Simulation summary

Within r²SCAN, interstitial hydrogen (H<sub>i</sub>) in La1 Pd1 Zn1 (Pnma) is found to have a single-atom hydrogen binding energy in the host of 0.23 eV, a relaxation volume Ω<sub>rel</sub> of an interstitial hydrogen atom of 3.2 Å3 and a total magnetic moment of the cell with one extra H atom relative to the pristine cell of 0.00 μB.